{"compound": "CsCl-type FeTi", "method": "HSE06+D3", "volume of the unit cell (2 atoms) [Å³]": 27.22, "volume per atom [Å³]": 13.61}
{"compound": "corundum-type In2O3", "space_group": "R-3c", "method": "DFT (PBE)", "cell volume (hexagonal axes) [Å³]": 394.7, "number of atoms in the cell": 30, "volume per atom [Å³]": 13.16}